Computed values

[r2SCAN] Na2(H6TeO6)(SO4) (Cc): occupation n_1s per H atom = 0.3, H 1s-band center vs. VBM (occupied states) = -6.65 eV, occupation n_5s per Te atom = 0.8, Te 5s-band center vs. VBM (occupied states) = -10.87 eV, occupation n_5p per Te atom = 1.4, Te 5p-band center vs. VBM (occupied states) = -6.44 eV